Calculated properties

formula; functional; ionization potential [eV]
Si-terminated (111) surface of −3%-strained 3C-SiC with As, CCH and H each occupying one third of the sites; HSE; 4.82